## Eu5Mn2C6 (space group R-3m, #166)
PBE+U results
cell volume V (hexagonal axes): 764.8 Å³
number of atoms in the cell: 39

## hexagonal SrNiO3 (space group P6_3/mmc, #194)
HISS+SOC results
conventional cell volume (10 atoms): 117.0 Å³

## Sn3C2Ge (space group P3m1, #156)
PET-OMAD-S (machine-learned potential) results
unit-cell volume: 116.5 Å³
number of formula units Z: 1

## MgZn2O3 (space group I4/mmm, #139)
DFT-PBEsol results
unit cell volume: 115.7 Å³
number of atoms in the cell: 12
volume per atom: 9.641 Å³

## CoTe2 (space group P-3m1)
rMS-RPBEl results
volume of the conventional unit cell (Z = 1): 66.71 Å³
volume per atom: 22.24 Å³

## KMgBN2 (space group I-4m2)
DFT-r2SCAN results
unit cell volume (10 atoms): 184.4 Å³
volume per atom: 18.44 Å³

## Al4GeSb2Te (space group I-42m, #121)
r2SCAN+rVV10 results
unit cell volume: 445.8 Å³
number of atoms in the cell: 16
volume per atom: 27.86 Å³

## tetragonal LaOCl (space group P4/nmm, #129)
r2SCAN+D4 results
unit cell volume: 116.7 Å³
number of atoms in the cell: 6

## Ti3Ag (space group Pm-3n, #223)
BEEF-vdW results
volume of the unit cell (Z = 2): 136.6 Å³

## W2MoO9 (space group Cmmm, #65)
PET-MAD-S 1.6 (machine-learned potential) results
unit-cell volume (Z = 2): 357.5 Å³
volume per atom: 14.90 Å³

## Cs2MnS2 (space group Ibam)
r2SCAN+rVV10 results
unit cell volume (20 atoms): 637.6 Å³

## Y4AsBi3 (space group Cmmm)
DFT-PBEsol results
unit cell volume (Z = 2): 457.8 Å³